First-principles data

* monoclinic Y2AlCrO6 (P2_1/c): r2SCAN+U electric field gradient Vzz at Cr 0.78 ×10²¹ V/m², quadrupole asymmetry parameter for chromium 0.47, Cr quadrupolar coupling magnitude 2.84 MHz, highest Cr NQR frequency 1.47 MHz